PdRhV<sub>2</sub> (space group P4/mmm); DFT-r2SCAN; L*: 83; CIELAB a*: 3; colour coordinate b*: 1; chroma C*: 4
Ge<sub>2</sub>PbSe<sub>2</sub>Te<sub>2</sub> (space group C2/m); r2SCAN+rVV10; average DOS within approximately ±0.2 eV of the Fermi level: 0.414 states/eV per atom
ZnV<sub>5</sub> (space group Cmmm); PET-OMAD-S (machine-learned potential); V/N: 13.0 Å³/atom
Mn<sub>2</sub>BaSb<sub>2</sub> (space group I4/mmm), +3% strain applied along the [100] axis; DFT-HSE06 (remark: not the ground state); total magnetic moment per atom: 1.97 μ_B/atom
TaHSeS (space group R3m); r2SCAN+rVV10; V<sub>zz</sub>(Ta): -7.90 ×10²¹ V/m²; EFG asymmetry parameter η at the Ta site: 0.00; size of the Ta NMR quadrupolar coupling C<sub>Q</sub>: 605 MHz; highest ν<sub>NQR</sub>(Ta): 130 MHz; V<sub>zz</sub>(H): -0.86 ×10²¹ V/m²; EFG asymmetry parameter η at the H site: 0.00
Mo<sub>2</sub>PtCuS<sub>6</sub> (space group P-3m1); r2SCAN+rVV10 (remark: the magnetic order is undecided); total magnetic moment per atom: 0.00 μ_B/atom
CsMg4P2As (space group P4/mmm); SG4; electron band mass: 0.33 m0
OsCs<sub>5</sub>O<sub>6</sub> (space group C2/m); DFT-r2SCAN; asymptotic Curie temperature: -3.7 K